tetragonal AgLa3 in P4/mmm by DFT (PBEsol) => cell volume (4 atoms) 119.0 Å³
rhombohedral MgNi2Ru6Sc3 in R3m by r2SCAN meta-GGA => cell volume (hexagonal axes, 36 atoms) 554.2 Å³
Ca2InAsN4 in P21 by HSE06 hybrid DFT => cell volume 229.4 Å³, number of atoms in the cell 16
tetragonal As2PdU in P4/nmm by DFT (PBEsol) => cell volume (Z = 2) 145.1 Å³
trigonal Ti2W in P-3m1 by DFT (PBEsol) => cell volume 47.58 Å³, number of formula units Z 1, volume per atom 15.86 Å³
trigonal BiSc4Te3 in P-3m1 by r2SCAN+rVV10 => cell volume 204.6 Å³, number of atoms in the cell 8, volume per atom 25.58 Å³
L12 Ti3Al in Pm-3m by EAM (force field) => cell volume (4 atoms) 68.38 Å³
cubic CuInNi2 in Fm-3m by DFT (PBEsol) => cell volume (16 atoms) 204.5 Å³